Calculations on AgCu7 in No. 225 with r²SCAN yield a conventional cell volume of 391.6 Å³ and a number of formula units Z of 4.
Calculations on Fe2MnGe3 in No. 65 with r²SCAN yield a unit-cell volume (12 atoms) of 176.6 Å³.
With SevenNet-0+D3(BJ) (machine-learned potential), we obtain for Hf2SnSiO8 in No. 6 a unit cell volume of 135.3 Å³ and a number of formula units Z of 1.
With HSE06, we obtain for ZrSc2O5 in No. 62 a cell volume (Z = 4) of 389.4 Å³.